{"compound": "NaTl2F3", "space_group": "R3m, #160", "method": "r2SCAN+rVV10", "net magnetic moment [μB/formula unit]": 0.00}
{"compound": "tantalum(IV) iodide", "space_group": "C2/m, #12", "method": "r2SCAN+rVV10", "magnetic moment [μB/formula unit]": 0.00}
{"compound": "Ag2InTe3", "space_group": "Imm2, #44", "method": "r2SCAN meta-GGA", "net moment [μB/formula unit]": 0.00}
{"compound": "AcCo2As2", "space_group": "I4/mmm, #139", "method": "r2SCAN meta-GGA", "net moment [μB/formula unit]": 1.99}
{"compound": "wurtzite CdO", "space_group": "P63mc", "method": "r2SCAN meta-GGA", "total spin moment [μB/formula unit]": 0.00}
{"compound": "barium divanadate", "space_group": "P-1, #2", "method": "HSE06 hybrid DFT", "total magnetic moment [μB per formula unit]": 0.00}
{"compound": "Hf11N12", "space_group": "R-3m, #166", "method": "r2SCAN meta-GGA", "net magnetic moment [μB per formula unit]": 0.00}
{"compound": "Ce2AlGe2", "space_group": "P4/mbm, #127", "method": "r2SCAN meta-GGA", "total magnetic moment [μB per formula unit]": 0.00}
{"compound": "CaLaCrO4", "space_group": "Cmc2_1, #36", "method": "r2SCAN+U", "total magnetic moment [μB per formula unit]": 0.00}
{"compound": "potassium trichloride", "space_group": "Pnma, #62", "method": "r2SCAN+rVV10", "net magnetic moment [μB/formula unit]": 0.00}
{"compound": "LuCr2Si2", "space_group": "I4/mmm, #139", "method": "r2SCAN meta-GGA", "total spin moment [μB per formula unit]": 0.00}
{"compound": "AuSiP", "space_group": "R3m, #160", "method": "HSE06 hybrid DFT", "magnetic moment per formula unit [μB]": 0.00}
{"compound": "SrZrN2", "space_group": "R-3m, #166", "method": "rev-vdW-DF2", "total magnetic moment per formula unit [μ_B]": 0.00}
{"compound": "NiPdPtZn", "space_group": "I-4m2", "method": "r2SCAN meta-GGA", "total magnetic moment per formula unit [μ_B]": 1.30}
{"compound": "Na2NiPdF8", "space_group": "Cmmm", "method": "r2SCAN+U", "magnetic moment [μB per formula unit]": 2.00}
{"compound": "diindium monoxide", "space_group": "Pbcm, #57", "method": "r2SCAN meta-GGA", "total magnetic moment [μB per formula unit]": 0.00}